compound	space group	system	method	result
RuGa2	#139	-	r2SCAN	density 9.519 g/cm^3; average distance from each atom to its closest neighbor 2.627 Å; lattice parameter a 3.186 Å; length of lattice vector c 8.266 Å; ⟨d⟩ from the Ga site to its 14 NNs 2.815 Å
Lu2O2(O2)	#12	fluorine dopant on an oxygen site (F_O), site 4i at 0.15 0 0.85	DD-RSH-CAM	ε(+1/-1) − E_v 3.12 eV; E_c − ε(+1/-1) 4.41 eV
Ca2Mg(PO4)2·2H2O	#2	vanadium dopant on a magnesium site	HSE06	ε(+2/+1) − E_v 1.15 eV; E_c − ε(+2/+1) 6.32 eV; ε(+1/0) − E_v 3.50 eV; donor ionization energy (+1/0) 3.97 eV
CuCdF6	R-3	-	HSE06	theoretical band gap 0.99 eV
Rb3KNa2Bi2	#156	at 300 K	r2SCAN+rVV10	phonon thermal conductivity 0.79 W m⁻¹ K⁻¹; κ_L (isotopically pure) 0.79 W m⁻¹ K⁻¹; lattice thermal conductivity κ_L for 100 nm grains 0.62 W m⁻¹ K⁻¹; lattice contribution to the thermal diffusivity 0.81 mm²/s; constant-volume heat capacity 0.98 MJ/(m³ K); heat-capacity-weighted phonon–phonon linewidth in per cent of frequency 3.4
Ba4MnPa3O12	Im-3m	-	r2SCAN	theoretical fundamental gap including spin–orbit effects 0.00 eV
ScCu4ZnGa2	R-3m	-	r2SCAN	average QTAIM atomic volume of Sc 10.9 Å^3; average QTAIM atomic volume of Cu 14.5 Å^3; average QTAIM atomic volume of Zn 12.3 Å^3; average QTAIM atomic volume of Ga 15.7 Å^3
KSr2BiF8	#139	-	HSE06	theoretical band gap 7.06 eV